First-principles data

| formula | space group | functional | vibrational free energy (50 K) [meV/atom] | vibrational free energy (100 K) [meV/atom] | vibrational free energy (200 K) [meV/atom] | vibrational free energy (298 K) [meV/atom] | vibrational free energy (600 K) [meV/atom] | vibrational free energy (1000 K) [meV/atom] |
|---|---|---|---|---|---|---|---|---|
| orthorhombic Fe1 Ga1 Mn1 O4 | Imma, No. 74 | r2SCAN+U | 65 | 64 | 56 | 41 | -41 | -207 |
| rhombohedral Cl6 Hf1 Na2 | R3̄, No. 148 | r2SCAN+rVV10 | 30 | 25 | 4 | -29 | -170 | -416 |
| tetragonal La1 Na1 Pb2 S4 | I4/mmm, No. 139 | r2SCAN+rVV10 | 24 | 19 | -5 | -41 | -193 | -455 |
| monoclinic As1 Bi2 S2 | C2/m, No. 12 | r2SCAN+rVV10 | 26 | 19 | -6 | -42 | -195 | -459 |
| trigonal Ag2 Al1 Ga1 O4 | P3̄m1, No. 164 | r2SCAN meta-GGA | 66 | 64 | 55 | 38 | -49 | -221 |
| La6WO12 | R-3 | r2SCAN meta-GGA | 53 | 51 | 39 | 18 | -84 | -277 |
| monoclinic K1 Nb1 Nd2 O6 | C2/m, No. 12 | r2SCAN meta-GGA | 58 | 56 | 45 | 26 | -70 | -254 |
| t-ZrO₂ | - | r2SCAN meta-GGA | 68 | 67 | 59 | 43 | -40 | -206 |
| rhombohedral Bi1 Gd1 O3 | R3̄, No. 148 | r2SCAN meta-GGA | 47 | 44 | 29 | 5 | -108 | -316 |
| monoclinic Cr1 Rh2 Te4 | C2/m, No. 12 | r2SCAN meta-GGA | 24 | 20 | -3 | -37 | -186 | -443 |
| trigonal Ba1 Bi1 O6 Pt1 | P312, No. 149 | r2SCAN meta-GGA | 56 | 53 | 40 | 18 | -87 | -282 |
| trigonal Ba1 O8 Si1 V2 | P3̄, No. 147 | r2SCAN meta-GGA | 80 | 78 | 69 | 53 | -28 | -190 |
| monoclinic Li10 O10 Pb1 Si2 | C2/m, No. 12 | r2SCAN meta-GGA | 80 | 79 | 73 | 60 | -13 | -162 |
| tetragonal F10 Mn1 Sr4 | I4/m, No. 87 | r2SCAN+U | 40 | 38 | 24 | 0.0 | -115 | -327 |
| trigonal Br1 Eu2 H3 | P3̄m1, No. 164 | r2SCAN meta-GGA | 86 | 82 | 66 | 43 | -58 | -243 |
| tetragonal C1 N1 Zr2 | P4/mmm, No. 123 | r2SCAN meta-GGA | 66 | 65 | 57 | 42 | -39 | -204 |